Computed values

half-Heusler ScPdBi (F-43m)
functional: r2SCAN shifted to the HSE06 gap
coefficient of direct absorption for 589 nm light: 43 per μm
ideal solar cell efficiency for a 0.5 μm thick absorber with direct absorption only: 6.4 %

triclinic RbGe₂SbCl₈ (P1̄)
functional: r2SCAN+rVV10
Ge quadrupolar coupling constant C_Q (absolute value): 72.7 MHz
highest zero-field quadrupole resonance frequency of the Ge nuclei: 12.1 MHz
principal EFG component V_zz at the Sb site: -11.5 ×10²¹ V/m²
asymmetry parameter η of the Sb EFG tensor: 0.33
Sb quadrupolar coupling constant C_Q (absolute value): 150 MHz
highest zero-field quadrupole resonance frequency of the Sb nuclei: 44.2 MHz

monoclinic Tl₂UCl₆ (C2/m)
functional: r2SCAN+U
convex hull distance ΔE_hull: 10 meV atom⁻¹
density: 5.02 g/cm^3

rock-salt magnesium sulfide
functional: rev-vdW-DF2
bulk elastic modulus: 76 GPa
observed: bulk modulus 78.9 GPa

orthorhombic ruthenium sesquisilicide
functional: r2SCAN+SOC
remark: The undoped crystal's own electrons and holes change the coefficient by 10 μV/K or more up to 10¹⁸ per cm³ at 900 K, and the second set's often at heavier doping and lower temperature too. Those values hang on the gap, and on giving electrons and holes the same relaxation time. HSE06 gives these bands a gap of 1.08 eV
intrinsic S at T = 600 K (DOS scattering model): 559 uV/K
intrinsic S at T = 900 K (DOS scattering model): 379 uV/K

Mg3Sn2ZnO6 (P4mm)
functional: LDA
remark: doubtful: it includes the strain energy of another functional's geometry
ΔE_f: -1.96 eV per atom

tetragonal Sc₂MnPt₉ (P4/mmm)
functional: r2SCAN
site-resolved magnetic moment (Mn): 4.13 Bohr magnetons

orthorhombic Ni₃Ir (Cmmm)
functional: r2SCAN
11 component of the elastic stiffness tensor in Voigt notation: 404 GPa
12 component of the elastic stiffness tensor in Voigt notation: 184 GPa
13 component of the elastic stiffness tensor in Voigt notation: 131 GPa
22 component of the elastic stiffness tensor in Voigt notation: 329 GPa
23 component of the elastic stiffness tensor in Voigt notation: 203 GPa
33 component of the elastic stiffness tensor in Voigt notation: 452 GPa

rhombohedral Y₆PtO₁₂ (R3̄), for T = 600 K
functional: r2SCAN
κ_L along a: 2.2 W m-1 K-1
lattice thermal conductivity along the b axis: 2.2 W m-1 K-1
lattice thermal conductivity along the c axis: 2.5 W m-1 K-1

CdZn4Se5 (R3m), -0.75% biaxial strain in the (0001) plane
functional: PET-MAD-S 1.6 (machine-learned potential)
minimum optical phonon frequency ω_min at the Γ point (imaginary modes negative): 30.58 cm^-1

Al2SiS (I-42d)
functional: r2SCAN
bulk elastic modulus: 71 GPa

TiTa₂W₈, film, in (001) orientation,, slab thickness of about 14 Å, indexed in the ordered cell, W atoms nearest the surface replaced with Mo
functional: HSE06
near-Fermi-level density of states (DOS, window half-width ≈ 0.2 eV): 0.542 states/eV per atom

LuCo (I41/amd), (103) surface
functional: r2SCAN
γ_surf: 1.64 J/m^2

monoclinic SrCaPdO₃ (C2/m)
functional: r2SCAN
convex hull distance ΔE_hull: 33 meV atom⁻¹
cohesion energy: 5.05 eV per atom
density: 5.54 g/cm^3

monoclinic RbAgInCl₆(1 0 0) (C2), film 13.8 angstroms in thickness
functional: LDA
surface ionization potential: 6.42 eV

tetragonal BaAuZnGe₂ (I4mm)
functional: MACE-MPA-0 (machine-learned potential)
minimum optical phonon frequency ω_min at the Γ point (imaginary modes negative): 53.75 cm^-1

fergusonite yttrium niobate (C2/c), F(O) center, site (0.16, 0.29, 0.66), multiplicity 8, Wyckoff letter f
functional: r2SCAN with HSE06 band edges
remark: further charges may be stable
zero-phonon line for hole capture in charge state 0: 4.08 eV
lattice relaxation energy for hole capture by the 0 charge state: 0.93 eV
mean phonon energy E_ph for capture of a hole by the 0 charge state: 77 meV
lower bound on the electron–phonon coupling strength (Huang–Rhys S) for hole capture at defect charge 0: 12.1
photoluminescence peak energy for radiative recombination of a valence-band hole with the defect in charge state 0: 3.14 eV

monoclinic gallium niobate (C2/m), W(Nb) center
functional: r2SCAN with HSE06 band edges
remark: further charges may be stable
zero-phonon line for hole capture in charge state 0: 4.12 eV
lattice relaxation energy for hole capture by the 0 charge state: 1.03 eV
mean phonon energy E_ph for capture of a hole by the 0 charge state: 85 meV
lower bound on the electron–phonon coupling strength (Huang–Rhys S) for hole capture at defect charge 0: 12.1
classical barrier ΔE_b for non-radiative hole capture in the 0 charge state: 2.34 eV
photoluminescence peak energy for radiative recombination of a valence-band hole with the defect in charge state 0: 3.10 eV

orthorhombic FeCr₄F₁₂ (Immm)
functional: r2SCAN+U
principal EFG component V_zz at the Fe site: 21.1 ×10²¹ V/m²
asymmetry parameter η of the Fe EFG tensor: 0.16
principal EFG component V_zz at the Cr site: 3.03 ×10²¹ V/m²
asymmetry parameter η of the Cr EFG tensor: 0.31
Cr quadrupolar coupling constant C_Q (absolute value): 11.0 MHz
highest zero-field quadrupole resonance frequency of the Cr nuclei: 5.58 MHz

monoclinic SrGeN₂ (P2₁/c), Liᵢ⁰ center, 32 atoms/cell
functional: DD-r2SCANH
remark: doubtful
calculated maximum gap around the Fermi energy: 1.964 eV

rhombohedral HfV₂Fe₉ (R3̄m)
functional: r2SCAN
ρλ figure of merit along the worst transport axis: 24.1 ×10⁻¹⁶ Ω m²
charge-current spin polarization P_j: 65 %

tetragonal Rb₂PdBr₄Cl₂ (I4/mmm)
functional: r2SCAN+rVV10
calculated band gap: 0.50 eV

triclinic Mg₂In₃Bi (P1̄)
functional: r2SCAN
In 5s contribution to N(E_F) in states per eV per In atom: 0.10
In 5p contribution to N(E_F) in states per eV per In atom: 0.38
Bi 6s contribution to N(E_F) in states per eV per Bi atom: 0.021
Bi 6p contribution to N(E_F) in states per eV per Bi atom: 0.36

K9Ta10O30 (P-1)
functional: r2SCAN
mean atomic volume: 12.9 Å3/atom

monoclinic Ga₄SiO₈ (C2/m), Asᵢ center
functional: r2SCAN, against HSE06's band edges
E_C − E_D: 1.07 eV
acceptor energy level E_A measured from the top of the valence band: 3.53 eV
deepest defect level measured from the nearest band edge: 1.71 eV

orthorhombic MgTiNb (Cmme)
functional: r2SCAN
Ti quadrupolar coupling constant C_Q (absolute value): 10.2 MHz
highest zero-field quadrupole resonance frequency of the Ti nuclei: 2.00 MHz
principal EFG component V_zz at the Nb site: -2.31 ×10²¹ V/m²
asymmetry parameter η of the Nb EFG tensor: 0.87
Nb quadrupolar coupling constant C_Q (absolute value): 17.9 MHz
highest zero-field quadrupole resonance frequency of the Nb nuclei: 2.79 MHz

Ge2WN4 (P63/mmc), no spin
functional: r2SCAN
ΔE_f: -0.35 eV per atom

cubic BaRuIn₃ (Pm3̄m)
functional: r2SCAN
plasma frequency: 2.54 eV
square root of the mean-square Fermi velocity: 3.42 ×10⁵ m/s
bulk resistivity × electron mean free path: 29.3 ×10⁻¹⁶ Ω m²
charge-current spin polarization P_j: 16 %

RbNd(CO3)2 (C2/c)
functional: r2SCAN
remark: 4f levels left out
calculated lowest direct bandgap: 4.76 eV

tetragonal TiRhPtAl (I4̄m2)
functional: r2SCAN
wavelength of the dip in R(λ): 720 nm
R at the reflectance dip: 48 %

L12 Pt₃Sn (Pm3̄m), +0.5% biaxial strain parallel to (111)
functional: MACE-MPA-0 (machine-learned potential)
strain energy: 0.622 meV atom⁻¹
mean in-plane normal stress in the tension-positive convention: 1.183 GPa

rhombohedral Cs₄KCuSb₂ (R3̄m)
functional: r2SCAN+SOC
magnitude of the valence-band spin splitting: 0.00 meV
valence-band spin-splitting strength α_v: 0.00 eV Å
conduction-band spin splitting Δ_c: 0.00 meV
spin-splitting parameter α of the conduction band: 0.00 eV Å